1. AgCaO$_{4}$V (Cmcm, no. 63): r2SCAN+rVV10 density ρ 4.54 g/cm³, energy above the convex hull of competing phases -5 meV atom⁻¹, E$_{coh}$ per atom 5.54 eV atom⁻¹
2. AgCu5Sb2 (Amm2), +2% biaxial strain in the (001) plane, other dimensions held: DFT (PBE) theoretical bandgap energy 0.00 eV
3. K$_{2}$NiO$_{6}$Os (Fm$\bar{3}$m, no. 225): r2SCAN+rVV10 volume per atom 11.8 Å^3/atom
4. VMoC (I-4m2): DFT (PBEsol) volume per atom 11.6 Å^3/atom
5. Nb2C (Pnma), N substituting for C, 1 in 8: DFT (r2SCAN) lattice constant a 10.95 Å, unit cell dimension b 3.087 Å, lattice constant c 4.964 Å, average distance from the dopant site to its 6 nearest neighbors 2.186 Å, volumetric strain based on volume per atom -0.555 %
6. AgF$_{6}$InNa$_{2}$ (R3, no. 146): the learned potential PET-MAD, at its own relaxed structure and not DFT's MLIP-relaxed volume 14.08 Å^3/atom, formation energy from geometry optimization with a machine learning interatomic potential alone -2.583 eV atom⁻¹, energy above the convex hull after relaxation with a machine-learned potential alone 7 meV atom⁻¹
7. c-trizirconium tetranitride (I$\bar{4}$3d, no. 220), compare: structure: LDA against the same structure LDA energy relative to the lower-energy structure reported for its trial -13 meV atom⁻¹
8. dichlorodioxomolybdenum(VI) (MoO$_{2}$Cl$_{2}$) (Cc, no. 9): r2SCAN+D4 enthalpy of formation -1.66 eV atom⁻¹; vs lab value: MoO2Cl2 (phase not stated): formation enthalpy -171.4 kcal/mol, or -1.487 eV/atom (298 K)
9. Ga$_{2}$Ge$_{2}$MgO$_{8}$ (Cmce, no. 64): DFT (r2SCAN) volume per atom 10.4 Å^3/atom
10. OsSc (Pm$\bar{3}$m, no. 221): DFT (r2SCAN) density ρ 11.87 g/cm³, E$_{coh}$ per atom 6.42 eV atom⁻¹, N(E$_{F}$) 1.13 per eV per atom
11. Au$_{4}$NaZn$_{2}$ (I4/mmm, no. 139): DFT (PBEsol) phonon-limited resistivity along the most conductive direction at 300 K 5.98 uOhm cm, ratio of the resistivity along the least conductive direction to that along the most conductive 1.37, phonon contribution to the electrical resistivity at 77 K (Ziman formula) 1.51 uOhm cm, relative temperature coefficient of the electron-phonon resistivity, d(ln ρ)/dT, at 300 K 0.34 % per K, Drude relaxation time at 300 K 18.5 fs, plasma frequency (PBEsol) 6.02 eV
12. GeNiO$_{5}$Zn$_{2}$ (Cm, no. 8): PET-OMat isochore slope dP/dT at 300 K computed with a machine-learned force field 4.45 MPa/K
13. CoH$_{5}$La (Immm, no. 71), double counting: fixed, kelvin: 600: PBEsol+DMFT at 600 K with a fixed double counting magnetic-ion character at the poorer band edge in DMFT, set to 0 if gapless or if a wide band determines the gap 0.0 %
14. AgHgO$_{6}$Pb$_{2}$ (Cmmm, no. 65): DFT (r2SCAN) enthalpy of formation -0.67 eV atom⁻¹
15. HgNa$_{2}$O$_{2}$ (I4/mmm, no. 139), (110) slab: band alignment in G0W0 (on r2SCAN's bands) surface G0W0 ionization potential 6.15 eV, electron affinity χ of the lowest-energy surface from G_0W_0 2.73 eV
16. ordered CdI$_{1.5}$Cl$_{0.5}$ (R$\bar{3}$m, no. 166), sheet, 1 layer: PBE+D3(BJ) energy of cleavage 0.20 J/m^2